Calculated properties

With r2SCAN+U, we obtain for triclinic FeSn2V3P6O24 (space group P1) a hull distance of 58 meV per atom, a density of 3.64 g cm⁻³ and an energy of formation including the spin-orbit interaction of -2.348 eV/atom.

With r²SCAN, we obtain for chalcopyrite GaCuS2 a hull distance of 0.0 meV per atom, a cohesive energy per atom of 3.87 eV/atom and a density of 4.41 g cm⁻³. When it is measured, the density is 4.35 g/cm³ (chalcopyrite).

Calculations on monoclinic InMn2KBr6 (space group C2/c) with r2SCAN+U+rVV10 yield a hull distance of 88 meV per atom and a density of 3.76 g cm⁻³.

With r2SCAN+rVV10, we obtain for GaHfCl5 (space group C2/c) a hull distance of 98 meV per atom, a cohesive energy per atom of 4.05 eV/atom, a density of 3.56 g cm⁻³ and an energy of formation including the spin-orbit interaction of -1.719 eV/atom.

Calculations on RbPb2BiCl8 (space group P2/m) with r2SCAN+rVV10 yield a hull distance of 77 meV per atom, a cohesive energy per atom of 3.15 eV/atom, a density of 4.25 g cm⁻³ and an energy of formation including the spin-orbit interaction of -1.387 eV/atom.

With r2SCAN+rVV10, we obtain for monoclinic HfInAgTe3 (space group P21/m) a hull distance of 79 meV per atom, a cohesive energy per atom of 3.89 eV/atom, a density of 7.48 g cm⁻³ and an energy of formation including the spin-orbit interaction of -0.550 eV/atom.

Calculations on RbAg2F4 (space group C2/c) with r²SCAN yield a hull distance of 45 meV per atom, a cohesive energy per atom of 3.19 eV/atom and a density of 5.20 g cm⁻³.

With r2SCAN+rVV10, we obtain for triclinic C10H11NO4S (space group P-1) a hull distance of 304 meV per atom, a cohesive energy per atom of 4.75 eV/atom and a density of 1.51 g cm⁻³.

Calculations on tetragonal SnK2Cl2F4 (space group I4/mmm) with r²SCAN yield a hull distance of 0.0 meV per atom, a cohesive energy per atom of 3.81 eV/atom, a density of 2.73 g cm⁻³ and an energy of formation including the spin-orbit interaction of -2.572 eV/atom.

With r2SCAN+rVV10, we obtain for RbKSiSe3 (space group C2/m) a hull distance of 0.0 meV per atom, a cohesive energy per atom of 3.59 eV/atom and a density of 3.44 g cm⁻³.

Calculations on orthorhombic UPdKSe3 (space group Cmcm) with r2SCAN+rVV10 yield a hull distance of 0.0 meV per atom, a cohesive energy per atom of 4.53 eV/atom, a density of 6.73 g cm⁻³ and an energy of formation including the spin-orbit interaction of -1.289 eV/atom.

Calculations on NaBa4B10O18ClF2 (space group P21/c) with r²SCAN yield a hull distance of 0.0 meV per atom, a cohesive energy per atom of 6.40 eV/atom and a density of 3.91 g cm⁻³.

With r²SCAN, we obtain for trigonal Hf2NpBa3O9 (space group P-3m1) a hull distance of 19 meV per atom, a cohesive energy per atom of 6.81 eV/atom, a density of 8.22 g cm⁻³ and an energy of formation including the spin-orbit interaction of -3.552 eV/atom.

Calculations on trigonal Ho2CF2 (space group P-3m1) with r²SCAN (remark: 4f levels left out) yield a hull distance of 0.0 meV per atom and a density of 8.83 g cm⁻³.

With r2SCAN+U, we obtain for orthorhombic CrCd2LiF8 (space group Cmmm) a hull distance of 48 meV per atom and a density of 4.61 g cm⁻³.

With r2SCAN+rVV10, we obtain for monoclinic SmPmTl2Se4 (space group P2/m) (remark: 4f levels left out) a hull distance of 0.0 meV per atom, a density of 7.11 g cm⁻³ and an energy of formation including the spin-orbit interaction of -1.562 eV/atom.